Calculations on Eu2H3Br [P-3m1] with SevenNet-0 (machine-learned potential) yield a volume of the conventional unit cell of 101.6 Å³ and a number of atoms in the cell of 6.
Calculations on hexagonal Na3Sb [P63/mmc] with revPBE+D3 yield a unit cell volume (8 atoms) of 218.8 Å³ and a volume per atom of 27.35 Å³.
With DFT-PBEsol, we obtain for Ga4Al5InP4Sb6 [Cm] a unit cell volume of 1029 Å³, a number of formula units Z of 2 and a volume per atom of 25.72 Å³.
With r2SCAN+D3(BJ), we obtain for beta-GaS [P63/mmc] a cell volume of 172.5 Å³ and a number of atoms in the cell of 8.
With SevenNet-0 (machine-learned potential), we obtain for Rh2Co5RuNi4 [Cm] a unit-cell volume of 280.7 Å³ and a number of atoms in the cell of 24.
Calculations on Cs2CdSn3Se8 [P212121] with r2SCAN+D4 yield a unit cell volume of 1918 Å³ and a number of formula units Z of 4.
Calculations on Cu2ZrGeS4 [Pm] with DFT-PBE yield a unit cell volume of 150.7 Å³ and a number of atoms in the cell of 8.
With DFT-PBE, we obtain for YScTaNbO8 [C2] a unit-cell volume (Z = 2) of 286.0 Å³ and a volume per atom of 11.92 Å³.
With DFT (r2SCAN), we obtain for Zr2Rh4In3 [C2/m] a volume of the unit cell of 315.4 Å³ and a number of formula units Z of 2.
With DFT-PBEsol, we obtain for LuO2 [C2/m] a unit cell volume (Z = 4) of 144.2 Å³.
Calculations on CuBaAs [P-6m2] with DFT-PBEsol yield a volume of the unit cell of 72.36 Å³ and a number of atoms in the cell of 3.
With DFT (LDA), we obtain for Cd2SSe [P4/mmm] a unit-cell volume (4 atoms) of 81.91 Å³.
Calculations on ordered Zn0.5Cd0.5Ac2O4 [Cmmm] with DFT-PBEsol (remark: doubtful: it relaxed to a cell whose proportions differ from the given one's by over 8%) yield a volume of the conventional unit cell of 433.7 Å³ and a number of atoms in the cell of 28.
With PET-OMat-S (machine-learned potential), we obtain for ordered Ta0.5Nb0.5N [C2] a unit-cell volume (24 atoms) of 264.8 Å³.
With DFT-PBEsol, we obtain for β-AgAlO2 a volume of the conventional unit cell (Z = 4) of 200.9 Å³.
Calculations on α-LiAlO2 [R-3m] with DFT (LDA) yield a volume of the conventional unit cell (hexagonal axes, Z = 3) of 93.39 Å³.
With PET-MAD-S 1.6 (machine-learned potential), we obtain for Na2ZrF6 [P-62m] a volume of the unit cell (9 atoms) of 100.3 Å³ and a volume per atom of 11.14 Å³.
Calculations on SrCuSi2O6 [P4/m] with DFT (r2SCAN) yield a unit cell volume of 276.2 Å³ and a number of atoms in the cell of 20.
Calculations on MoSi2O7 [P2/c] with r2SCAN+U+rVV10 yield a unit-cell volume of 241.4 Å³ and a number of formula units Z of 2.
With r2SCAN+D3(BJ)-ATM, we obtain for Ti3RuZn4 [P4/mmm] a cell volume (Z = 1) of 118.1 Å³.
With DFT-PBEsol, we obtain for MgCdHg2Se4 [R3m] a conventional cell volume (hexagonal axes) of 674.5 Å³ and a number of formula units Z of 3.
Calculations on RbBa2P5O15 [Pc] with hybrid DFT (HSE06) yield a unit-cell volume of 711.6 Å³, a number of atoms in the cell of 46 and a volume per atom of 15.47 Å³.
With DFT (r2SCAN), we obtain for Ti2MnCoRh2Ga2 [P-4m2] a volume of the unit cell of 110.3 Å³, a number of atoms in the cell of 8 and a volume per atom of 13.79 Å³.
Calculations on Au2Ga [Pnma] with DFT-PBEsol yield a cell volume V (12 atoms) of 201.1 Å³ and a volume per atom of 16.76 Å³.
Calculations on FePd [P63/mmc] with SevenNet-l3i5 (machine-learned potential) yield a unit-cell volume (4 atoms) of 56.41 Å³ and a volume per atom of 14.10 Å³.
Calculations on AlHfC2 [P-6m2] with DFT (r2SCAN) yield a volume of the unit cell (Z = 1) of 53.19 Å³.
With r2SCAN+rVV10, we obtain for RaPb3Se4 [Cmmm] a conventional cell volume (Z = 2) of 503.5 Å³.
Calculations on Ta2NbC3 [P-62m] with PET-OMat-S (machine-learned potential) yield a unit cell volume (6 atoms) of 73.56 Å³.
With DFT-PBE, we obtain for InGaPSb [P3m1] a unit cell volume of 113.3 Å³ and a number of formula units Z of 1.
With MACE-MPA-0 (machine-learned potential), we obtain for Sr3La3Ga2O10 [Fmm2] a conventional cell volume (72 atoms) of 1070 Å³ and a volume per atom of 14.86 Å³.
Calculations on FeGa2 [P4/mmm] with DFT-PBE yield a unit cell volume of 44.54 Å³ and a number of atoms in the cell of 3.
Calculations on AlBrI2 [Cm] with DFT (LDA) yield a unit cell volume (8 atoms) of 277.8 Å³.